Simulation summary

## Pb8S3Se4Te (P4/mmm)
PBEsol results
calculated band gap: 0.00 eV

## MgYAu2Cd2 (P-3m1)
PET-OMAD-S (machine-learned potential) results
volume: 20.6 Å³/atom

## Li2DySbS4 (P2/m)
r²SCAN results
remark: 4f levels left out
calculated band gap: 1.71 eV

## Ca2Au3Al4Ge2 (Cmmm)
r²SCAN results
interband ε2 (0.5 eV): 51
interband ε2 (0.75 eV): 31
interband ε2 (1 eV): 26
interband ε2 (1.25 eV): 20
interband ε2 (1.5 eV): 14
interband ε2 (2 eV): 10